Compound; Symmetry; Method; Remark; Result
Cu2ZnSiSe4; Pmn21; DFT-PBEsol; -; "cell volume 331.4 Å³; number of atoms in the cell 16"
In₆AgZnAu₄Y₄Ca₂; Imm2; N12; -; volume of the unit cell (36 atoms) 807.2 Å³
Pb3ZrTi2O9; P4mm; SevenNet-l3i5 (machine-learned potential); doubtful: it relaxed to a cell whose proportions differ from the given one's by over 8%; "volume of the unit cell 217.5 Å³; number of formula units Z 1"
HgPbTl₂O₂; P2₁/m; r2SCAN+rVV10; -; "unit cell volume (Z = 2) 285.1 Å³; volume per atom 23.76 Å³"
Gd₂GePo; R3̄m; r2SCAN+rVV10; -; "unit cell volume (hexagonal axes) 350.5 Å³; number of atoms in the cell 12"
Li₄Cs₂AsSb; Pmm2; PET-MAD-S 1.6 (machine-learned potential); -; "unit cell volume 236.5 Å³; number of formula units Z 1"
PdSb; Fm3̄m; MACE-MPA-0 (machine-learned potential); -; "cell volume V 171.8 Å³; number of formula units Z 4"
Ir₂PtCsTe₆; P3̄1m; r2SCAN+rVV10; -; "unit cell volume 361.5 Å³; number of formula units Z 1"
V₄Cu₃O₁₂; Im3̄; DFT (r2SCAN); -; volume of the unit cell (38 atoms) 369.0 Å³
Ni₄EuSb₂; P4₂/mnm; MACE-MPA-0 (machine-learned potential); -; "conventional cell volume (14 atoms) 237.3 Å³; volume per atom 16.95 Å³"
Cu₂TiSc; P4/mmm; DFT-PBE; -; unit cell volume (4 atoms) 63.76 Å³
GaAlP₂S₈; C2; DFT-PBEsol; -; "cell volume V 521.3 Å³; number of formula units Z 2; volume per atom 21.72 Å³"
CrSb2; Pnnm; DFT-PBEsol; not the ground state; "cell volume V 128.0 Å³; number of formula units Z 2"
ikunolite (Bi4S3); R-3m; r2SCAN+rVV10; -; "cell volume (hexagonal axes) 599.7 Å³; number of atoms in the cell 21"
Li2TeS3; P21/c; MACE-MPA-0+D3(BJ) (machine-learned potential); -; "cell volume 450.6 Å³; number of atoms in the cell 24; volume per atom 18.77 Å³"
TaV; P3̄m1; PBE+D3(BJ)-ATM+SOC; -; "volume of the conventional unit cell 63.67 Å³; number of atoms in the cell 4; volume per atom 15.92 Å³"
NbLaBaO₅; P1; DFT (r2SCAN); -; "volume of the unit cell 1190 Å³; number of atoms in the cell 80"
Lu₂MgO₄; I4/mmm; DFT-PBE; -; cell volume V (Z = 2) 162.6 Å³
kalininite (Cr₂ZnS₄); -; BEEF-vdW; -; "unit cell volume 1030 Å³; number of atoms in the cell 56"
NbHfSrNaO₆; F4̄3m; B1WC; -; "cell volume V (40 atoms) 514.3 Å³; volume per atom 12.86 Å³"
IrNb₃; Pm3̄n; DFT (r2SCAN); -; cell volume V (8 atoms) 136.4 Å³
Pd₃Gd₂Ge₂; Pmma; PBE+U; -; "cell volume 286.0 Å³; number of formula units Z 2"
CdLi₂Sb; Fm3̄m; MACE-MPA-0 (machine-learned potential); -; unit cell volume (Z = 4) 326.4 Å³
In₄P₃N; P4̄3m; DFT (r2SCAN); -; "cell volume 183.0 Å³; number of atoms in the cell 8"